{"formula": "Lu11AgTa4O28", "sg": "C2", "xc": "r2SCANh", "unit cell volume [Å³]": 1118, "number of formula units Z": 2, "volume per atom [Å³]": 12.71}
{"formula": "RbTl₃I₄", "sg": "Pm3̄m", "xc": "r2SCAN+rVV10", "unit cell volume (Z = 1) [Å³]": 348.1, "volume per atom [Å³]": 43.51}